First-principles data

Q: What does DFT (r2SCAN) give for Cu2ScKP2 in P-3m1, No. 164?
A: The EFG tensor eigenvalue V_zz for K is -2.67 ×10²¹ V/m², the quadrupole asymmetry parameter for potassium is 0.00, the absolute value of eQV_zz/h at the potassium nucleus is 3.89 MHz, the highest K NQR frequency is 1.94 MHz, the EFG tensor eigenvalue V_zz for Sc is 0.18 ×10²¹ V/m² and the quadrupole asymmetry parameter for scandium is 0.00.